r2SCAN+rVV10 gives AsSe glass (atomic ratio As:Se = 14:86) (remark: a learned potential made the glass; its conductivities tend to be high) a minimum thermal conductivity κ_min at 300 K from the Cahill model of 0.22 W/(m K), a high-T Cahill-Watson-Pohl minimum thermal conductivity of 0.22 W/(m K), a longitudinal sound velocity of 1.93 km s⁻¹ and a shear wave speed of 1.01 km s⁻¹.
r²SCAN gives Mg5Au2In2 in Cmce an EFG V_zz (In) of 6.94 ×10²¹ V/m², an asymmetry parameter η of the In EFG tensor of 0.49, an absolute value of the nuclear quadrupole coupling constant of indium of 129 MHz and a highest pure quadrupole resonance frequency of indium of 21.2 MHz.
SevenNet-l3i5 (machine-learned potential) predicts that CoCu2 in P2_1/m (remark: not the ground state) has a Debye temperature from elastic constants of 383.7 K.
r²SCAN predicts that La5Rh2Sn in I4/mcm has a mean Bader basin volume V_Bader of La of 26.3 Å^3, a mean Bader basin volume V_Bader of Rh of 29.3 Å^3 and a mean Bader basin volume V_Bader of Sn of 42.8 Å^3.